Computed values

We ran DFT-r2SCAN on CaTaWC (space group Cmcm) and found that its unit cell volume (160 atoms) is 3194 Å³.